We ran r2SCAN+rVV10 on Ba2SrPd4Bi3 in P-4m2 and found that its R at λ = 450 nm is 45 %, its R at λ = 550 nm is 39 %, its R at λ = 633 nm is 42 % and its R at λ = 650 nm is 43 %.
We ran r²SCAN on the Mg-Pt-Sn compound Mg2Pt5Sn in Pbam and found that its R at λ = 450 nm is 61 %, its R at λ = 550 nm is 68 %, its R at λ = 633 nm is 70 % and its R at λ = 650 nm is 70 %.
We ran r²SCAN on the Sr-Ag-Al compound SrAgAl2 in R3m and found that its R at λ = 450 nm is 47 %, its R at λ = 550 nm is 42 %, its R at λ = 633 nm is 47 % and its R at λ = 650 nm is 49 %.
We ran r²SCAN on Sc6Ge2SeS3 in C2/m and found that its R at λ = 450 nm is 36 %, its R at λ = 550 nm is 40 %, its R at λ = 633 nm is 40 % and its R at λ = 650 nm is 40 %.
When MgTa2Ru3 in P4/mmm is calculated with r²SCAN, the R at λ = 450 nm is 54 %, the R at λ = 550 nm is 55 %, the R at λ = 633 nm is 53 % and the R at λ = 650 nm is 54 %.
When the Ba-In-Ga compound Ba2In6Ga3 in P-62m is calculated with r²SCAN, the R at λ = 450 nm is 66 %, the R at λ = 550 nm is 63 %, the R at λ = 633 nm is 64 % and the R at λ = 650 nm is 64 %.
We ran r²SCAN on the lanthanum copper silicide LaCu3Si in Cmcm and found that its R at λ = 450 nm is 42 %, its R at λ = 550 nm is 52 %, its R at λ = 633 nm is 65 % and its R at λ = 650 nm is 66 %.
We ran r²SCAN on the Sr-In-Al compound Sr2In3Al in P3m1 and found that its R at λ = 450 nm is 61 %, its R at λ = 550 nm is 68 %, its R at λ = 633 nm is 70 % and its R at λ = 650 nm is 70 %.
We ran r²SCAN on the titanium chromium arsenide TiCrAs in P-62m and found that its R at λ = 450 nm is 52 %, its R at λ = 550 nm is 54 %, its R at λ = 633 nm is 55 % and its R at λ = 650 nm is 55 %.
When the Ba-Pt-Au compound Ba4Pt2Au in I-42d is calculated with r²SCAN, the R at λ = 450 nm is 24 %, the R at λ = 550 nm is 28 %, the R at λ = 633 nm is 58 % and the R at λ = 650 nm is 61 %.
We ran r²SCAN on the Sc-Ir-Ga compound Sc2IrGa3 in Fmmm and found that its R at λ = 450 nm is 52 %, its R at λ = 550 nm is 55 %, its R at λ = 633 nm is 54 % and its R at λ = 650 nm is 53 %.
We ran r²SCAN on the Y-Sc-Rh compound YSc3Rh2 in Pmc21 and found that its R at λ = 450 nm is 47 %, its R at λ = 550 nm is 45 %, its R at λ = 633 nm is 51 % and its R at λ = 650 nm is 52 %.
We ran r²SCAN on the calcium platinum aluminum silicide Ca3PtAl3Si2 in P-62m and found that its R at λ = 450 nm is 42 %, its R at λ = 550 nm is 53 %, its R at λ = 633 nm is 51 % and its R at λ = 650 nm is 50 %.
We ran r²SCAN on FeRhPt in Cmcm and found that its R at λ = 450 nm is 68 %, its R at λ = 550 nm is 67 %, its R at λ = 633 nm is 68 % and its R at λ = 650 nm is 68 %.
We ran r²SCAN on the lanthanum niobium nitride LaNb2N3 in Immm and found that its R at λ = 450 nm is 46 %, its R at λ = 550 nm is 46 %, its R at λ = 633 nm is 49 % and its R at λ = 650 nm is 49 %.
When the La-Mg-Ag-In compound La2MgAg3In4 in P-4m2 is calculated with r²SCAN, the R at λ = 450 nm is 47 %, the R at λ = 550 nm is 48 %, the R at λ = 633 nm is 55 % and the R at λ = 650 nm is 55 %.
When the Mg-Pd-Au compound Mg2Pd3Au4 in C2/m is calculated with r²SCAN, the R at λ = 450 nm is 51 %, the R at λ = 550 nm is 57 %, the R at λ = 633 nm is 61 % and the R at λ = 650 nm is 62 %.
We ran r²SCAN on the Sc-Zr-Ir-Zn compound ScZr2Ir4Zn in R-3m and found that its R at λ = 450 nm is 42 %, its R at λ = 550 nm is 43 %, its R at λ = 633 nm is 47 % and its R at λ = 650 nm is 47 %.
We ran r²SCAN on the Ba-Mg-Zn compound Ba5Mg4Zn4 in I4/m and found that its R at λ = 450 nm is 55 %, its R at λ = 550 nm is 55 %, its R at λ = 633 nm is 62 % and its R at λ = 650 nm is 63 %.
When the Y-Sc-Ga compound Y3ScGa12 in P4/mmm is calculated with r²SCAN, the R at λ = 450 nm is 70 %, the R at λ = 550 nm is 72 %, the R at λ = 633 nm is 69 % and the R at λ = 650 nm is 69 %.
We ran r²SCAN on the La-Pd-Pt-Ga compound LaPdPtGa in P-3m1 and found that its R at λ = 450 nm is 44 %, its R at λ = 550 nm is 41 %, its R at λ = 633 nm is 48 % and its R at λ = 650 nm is 51 %.
We ran r²SCAN on the Rh-Au-Ga compound RhAu2Ga8 in C2/m and found that its R at λ = 450 nm is 68 %, its R at λ = 550 nm is 72 %, its R at λ = 633 nm is 73 % and its R at λ = 650 nm is 73 %.
When KNiC2O6 in R-3 is calculated with r2SCAN+U, the R at λ = 450 nm is 7 %, the R at λ = 550 nm is 4 %, the R at λ = 633 nm is 6 % and the R at λ = 650 nm is 6 %.
We ran r²SCAN on the Sc-Mg-Zr compound ScMg4Zr in Pmmm and found that its R at λ = 450 nm is 55 %, its R at λ = 550 nm is 65 %, its R at λ = 633 nm is 69 % and its R at λ = 650 nm is 69 %.